DFT results

1. Ga1 N1 O2 Zn2 (P3m1, no. 156), temperature: 300: Boltzmann equation in r2SCAN orientationally averaged κ_lat at room temperature from r2SCAN 44.3 W m-1 K-1, lattice thermal conductivity along the least conductive direction at room temperature (BTE, r2SCAN) 37.43 W m-1 K-1, ratio of κ_L in the most conductive direction to that in the least conductive at room temperature (Boltzmann transport, r²SCAN) 1.27, mean phonon Γ/ω at room temperature (r2SCAN BTE) 0.80 %, r2SCAN BTE coherent share of κ_lat at room temperature 0.60 %
2. Ca1 Se1 Sr1 Te1 (R3m, no. 160), Te vacancy (VTe), in the growth that favours it most: r2SCAN+rVV10 with HSE06 band edges (remark: further charges may be stable) ΔH_f (E_F = E_VBM + E_g/2) -0.24 eV
3. Gd3 Nb1 O7(1̄12) (P1̄, no. 2), terminated by O over O and O, from the bulk band edges: hybrid DFT (HSE06) surface electron affinity (EA) 2.81 eV
4. Ba2 O6 Pr1 Ru1 (I4/mmm, no. 139): DFT (PBEsol) lattice parameter a 5.895 Å, cell parameter along the c axis 8.335 Å, calculated density 7.025 g/cm3, average nearest-neighbor distance ⟨d_NN⟩ 2.190 Å
5. Cr1 Ir6 Rh1 (P4/mmm, no. 123): DFT (r2SCAN) ρ × λ (worst axis) 12.3 ×10⁻¹⁶ Ω m²
6. Pd6InBi (P4/mmm): DFT (r2SCAN) theoretical band gap including spin-orbit coupling 0.00 eV
7. Hf6CrSi2 (P-62m): DFT (r2SCAN) density of states at the Fermi level 0.69 per eV per atom
8. Co1 Cs1 F6 In1 (Imma, no. 74): r2SCAN+U Néel transition temperature 8.8 K, T_MF 30 K, Weiss constant θ -29 K, bandwidth of spin-wave excitations 5.1 meV, speed of the fastest magnons 2.8 km s⁻¹, spin-wave velocity along the slowest direction 0.66 km s⁻¹